DFT results

crystal  symmetry  case  functional  remark  result
ordered Cd0.5Hg0.5S  P-4m2  -  HSEsol  -  calculated energy gap 1.15 eV
rutile tin(IV) oxide  -  biaxially strained by -1.5% in the (001) plane  AM05  -  directional harmonic mean hole mass ⟨1/mh*⟩⁻¹ 1.374 m0; strain energy Es 5.034 meV atom⁻¹; mean in-plane stress σ∥ (positive = tensile) -4.496 GPa
Mg5Au  R32  -  LDA  doubtful: it includes the strain energy of another functional's geometry  formation energy -0.21 eV/atom
MoNiB2  Pnma  -  PBEsol, quasi-harmonic to first order  -  orientationally averaged linear TEC α at T = 300 K (GGA-PBEsol) 6.6 ×10⁻⁶ K⁻¹; average linear thermal expansion coefficient from 300 to 1000 K calculated with PBEsol 8.1 ×10⁻⁶ K⁻¹; mode-averaged Grüneisen parameter at 300 K calculated with the PBEsol functional 1.77; αV BT (300 K, PBEsol) 5.95 MPa/K
Sc4GeAs3  Pm-3m  -  r²SCAN  -  formation energy -1.35 eV/atom
Cs2TeSeS  P21  -  r²SCAN+rVV10  -  calculated energy gap 1.29 eV
NbSiC2  P63mc  -  PBE  -  unit-cell parameter a 3.223 Å; c-axis lattice parameter 11.05 Å
LaU2Sb3S3  P4/nmm  -  r²SCAN  -  magnetic moment per atom 0.63 μ_B/atom
Sc2Mo3Sn4  Immm  -  r²SCAN  -  magnetic moment per atom 0.02 μ_B/atom
CaPb2F6  Immm  -  HSE06  -  calculated min. direct gap 6.17 eV
Li3Au  Fm-3m  -  SCAN  -  N(E) within ~0.2 eV of EF 0.293 states/eV per atom; average band velocity magnitude at EF 7.817 10⁵ m/s
MoPdGe  P-62m  +1.5% biaxial strain in the (10-10) plane  PBE  -  calculated energy gap 0.00 eV